Simulation summary

Formula & Symmetry & Theory & Result \\
\hline
InGaN₂ & P3m1 & PW91 & unit cell volume 55.28 Å³; number of formula units Z 1 \\
ZrNb2TaS8 & P3m1 & HSE06+D3(BJ) & volume of the unit cell 227.9 Å³; number of atoms in the cell 12 \\
zinc-blende SiGe & - & SOGGA11 & unit-cell volume 169.8 Å³; number of formula units Z 4; volume per atom 21.22 Å³ \\
Ba₃SrSc₂Os₂O₁₂ & Pn3̄m & r²SCAN & conventional cell volume (40 atoms) 535.2 Å³ \\
InSb₂O₄Cl & P4/mmm & r²SCAN & unit cell volume (Z = 1) 121.3 Å³ \\
Bi₂FeO₅ & P4/nmm & r2SCAN+U+rVV10 & volume of the conventional unit cell (Z = 2) 257.1 Å³; volume per atom 16.07 Å³ \\
copper & - & GGA-PBEsol & cell volume (4 atoms) 45.43 Å³; volume per atom 11.36 Å³ \\
Sc₄PdNi₂Cu & R3̄m & r²SCAN & unit cell volume (hexagonal axes) 396.1 Å³; number of atoms in the cell 24 \\
CdHg3ZnSe5 & R3m & AM05 & conventional cell volume (hexagonal axes, 30 atoms) 833.8 Å³ \\
MnRhPtAl & F4̄3m & WC & cell volume 221.7 Å³; number of formula units Z 4 \\
Fe₅Ag₄Ni & Pmmm & GGA-PBEsol & unit cell volume (Z = 1) 135.3 Å³; volume per atom 13.53 Å³ \\
ZrCu₂Sn & Fm3̄m & r2SCAN+SOC & conventional cell volume (Z = 4) 262.8 Å³; volume per atom 16.43 Å³ \\